Simulation summary

compound & symmetry & case & theory & remark & result \\
\hline
ZrSnO4 & I-4m2, tetragonal & electron transport & r2SCAN with spin–orbit coupling & - & thermoelectric power at 300 K and a carrier density of 1e+18 cm⁻³ -404 μV K⁻¹; thermoelectric power at 300 K and a carrier density of 1e+19 cm⁻³ -213 μV K⁻¹; thermoelectric power at 300 K and a carrier density of 1e+20 cm⁻³ -69 μV K⁻¹ \\
RbInW2O8 & P-3m1 & holes & r2SCAN with spin–orbit coupling & - & thermoelectric power at 300 K and a carrier density of 1e+18 cm⁻³ 766 μV K⁻¹; thermoelectric power at 300 K and a carrier density of 1e+19 cm⁻³ 568 μV K⁻¹; thermoelectric power at 300 K and a carrier density of 1e+20 cm⁻³ 370 μV K⁻¹; thermoelectric power at 300 K and a carrier density of 1e+21 cm⁻³ 174 μV K⁻¹ \\
MgGeN2 & I-42d, tetragonal & electron transport & HSE06 with spin–orbit coupling & - & thermoelectric power at 300 K and a carrier density of 1e+18 cm⁻³ -318 μV K⁻¹; thermoelectric power at 300 K and a carrier density of 1e+19 cm⁻³ -140 μV K⁻¹; thermoelectric power at 300 K and a carrier density of 1e+20 cm⁻³ -37 μV K⁻¹ \\
Bi2Se3 & P21/m, monoclinic & electron transport & HSE06 with spin–orbit coupling & - & thermoelectric power at 300 K and a carrier density of 1e+18 cm⁻³ -300 μV K⁻¹; thermoelectric power at 300 K and a carrier density of 1e+19 cm⁻³ -152 μV K⁻¹; thermoelectric power at 300 K and a carrier density of 1e+20 cm⁻³ -94 μV K⁻¹ \\
MgHgZn2Se4 & I-42m & holes & r2SCAN with spin–orbit coupling & - & thermoelectric power at 300 K and a carrier density of 1e+18 cm⁻³ 500 μV K⁻¹; thermoelectric power at 300 K and a carrier density of 1e+19 cm⁻³ 311 μV K⁻¹; thermoelectric power at 300 K and a carrier density of 1e+20 cm⁻³ 153 μV K⁻¹; thermoelectric power at 300 K and a carrier density of 1e+21 cm⁻³ 54 μV K⁻¹ \\
half-Heusler HoNiBi & - & electron transport & HSE & - & thermoelectric power at 300 K and a carrier density of 1e+18 cm⁻³ -544 μV K⁻¹; thermoelectric power at 300 K and a carrier density of 1e+19 cm⁻³ -374 μV K⁻¹; thermoelectric power at 300 K and a carrier density of 1e+20 cm⁻³ -182 μV K⁻¹; thermoelectric power at 300 K and a carrier density of 1e+21 cm⁻³ -44 μV K⁻¹ \\
PbS & Pm-3m, cubic & p-type conduction & r2SCAN with spin–orbit coupling & The undoped crystal's own electrons and holes change the coefficient by 10 μV/K or more up to 10²¹ per cm³ at 300 K, up to 10²¹ at 600 K and up to 10²¹ at 900 K, and the second set's often at heavier doping and lower temperature too. Those values hang on the overlap, and on giving electrons and holes the same relaxation time. r2SCAN can close a real gap. HSE06 gives these bands no gap & thermoelectric power at 300 K and a carrier density of 1e+18 cm⁻³ 45 μV K⁻¹; thermoelectric power at 300 K and a carrier density of 1e+19 cm⁻³ 45 μV K⁻¹; thermoelectric power at 300 K and a carrier density of 1e+20 cm⁻³ 45 μV K⁻¹; thermoelectric power at 300 K and a carrier density of 1e+21 cm⁻³ 43 μV K⁻¹ \\
Ba2SnSbP & P21/m, monoclinic & p-type conduction & HSE06 with spin–orbit coupling & - & thermoelectric power at 300 K and a carrier density of 1e+18 cm⁻³ 415 μV K⁻¹; thermoelectric power at 300 K and a carrier density of 1e+19 cm⁻³ 322 μV K⁻¹; thermoelectric power at 300 K and a carrier density of 1e+20 cm⁻³ 136 μV K⁻¹; thermoelectric power at 300 K and a carrier density of 1e+21 cm⁻³ 15 μV K⁻¹ \\
SrMg2BiSb & P3m1 & electrons & HSE06 with spin–orbit coupling & - & thermoelectric power at 300 K and a carrier density of 1e+18 cm⁻³ -507 μV K⁻¹; thermoelectric power at 300 K and a carrier density of 1e+19 cm⁻³ -311 μV K⁻¹; thermoelectric power at 300 K and a carrier density of 1e+20 cm⁻³ -135 μV K⁻¹; thermoelectric power at 300 K and a carrier density of 1e+21 cm⁻³ -33 μV K⁻¹ \\
BiP3O9 & C2221 & holes & HSE06 with spin–orbit coupling & - & thermoelectric power at 300 K and a carrier density of 1e+18 cm⁻³ 722 μV K⁻¹; thermoelectric power at 300 K and a carrier density of 1e+19 cm⁻³ 524 μV K⁻¹; thermoelectric power at 300 K and a carrier density of 1e+20 cm⁻³ 328 μV K⁻¹; thermoelectric power at 300 K and a carrier density of 1e+21 cm⁻³ 141 μV K⁻¹ \\
AgH3C5O3S & P-1 & holes & r2SCAN with spin–orbit coupling & - & thermoelectric power at 300 K and a carrier density of 1e+18 cm⁻³ 659 μV K⁻¹; thermoelectric power at 300 K and a carrier density of 1e+19 cm⁻³ 461 μV K⁻¹; thermoelectric power at 300 K and a carrier density of 1e+20 cm⁻³ 268 μV K⁻¹; thermoelectric power at 300 K and a carrier density of 1e+21 cm⁻³ 104 μV K⁻¹ \\
InAl3(BO3)4 & R32 & holes & HSE06 with spin–orbit coupling & The holes are so heavy that they may hop rather than move in bands, which the calculation assumes & thermoelectric power at 300 K and a carrier density of 1e+18 cm⁻³ 816 μV K⁻¹; thermoelectric power at 300 K and a carrier density of 1e+19 cm⁻³ 617 μV K⁻¹; thermoelectric power at 300 K and a carrier density of 1e+20 cm⁻³ 419 μV K⁻¹; thermoelectric power at 300 K and a carrier density of 1e+21 cm⁻³ 216 μV K⁻¹ \\